{"compound": "germanium ditelluride (GeTe2)", "space_group": "#43", "method": "Boltzmann equation in r2SCAN", "off-diagonal share of κ_lat at 300 K with the r2SCAN meta-GGA [%]": 51, "lattice thermal conductivity anisotropy ratio κ_max/κ_min at 300 K (BTE, r2SCAN)": 2.01, "300 K lattice thermal conductivity (LTC) in the lowest-κ direction from r2SCAN Boltzmann transport calculations [W/(m K)]": 0.13, "mean relative phonon linewidth at 300 K (r2SCAN) [%]": 6.5, "orientation-averaged phonon thermal conductivity at 300 K from r²SCAN Boltzmann transport calculations [W/(m K)]": 0.21}